DFT results

formula & symmetry & system & functional & remark & maximum zone-center phonon frequency (no LO-TO splitting) [1/cm] \\
\hline
VNi & Cmmm & on the lattice of VRh & r²SCAN & without LO-TO splitting & 247 \\